DFT results

VPt<sub>6</sub>Sn intermetallic (space group P4/mmm, no. 123)
functional: r²SCAN
N_3d(E<sub>F</sub>) of V in states/(eV·V atom): 0.80
N_5d(E<sub>F</sub>) of Pt in states/(eV·Pt atom): 0.49
N_5s(E<sub>F</sub>) of Sn in states/(eV·Sn atom): 0.014
N_5p(E<sub>F</sub>) of Sn in states/(eV·Sn atom): 0.14

Na<sub>2</sub>Ga<sub>2</sub>GeO<sub>6</sub> (space group C2/m, no. 12), substitutional nitrogen on the oxygen site, 4i site, fractional coordinates 0.25, 0, 0.31, growth regime where this defect forms most readily
functional: r2SCAN with HSE06 band edges
formation energy in the +1 charge state with the Fermi level at the valence band maximum: 2.24 eV
formation energy in the 0 charge state with the Fermi level at the valence band maximum: 3.29 eV
formation energy in the -1 charge state with the Fermi level at the valence band maximum: 5.58 eV

KY14Zr7Ni14Si14Cl14 (space group P-3)
functional: r2SCAN+rVV10
area fraction of the dominant facet family in the Wulff shape: 86 %
flatness of the minimum-surface-energy crystal shape: 11.66
elongation of the Wulff shape: 1

NaTl-type NaIn
functional: r²SCAN
interband part of Im ε(ω) at a photon energy of 0.5 eV: 28
interband part of Im ε(ω) at a photon energy of 0.75 eV: 26
interband part of Im ε(ω) at a photon energy of 1 eV: 27
interband part of Im ε(ω) at a photon energy of 1.25 eV: 25
interband part of Im ε(ω) at a photon energy of 1.5 eV: 28
interband part of Im ε(ω) at a photon energy of 2 eV: 61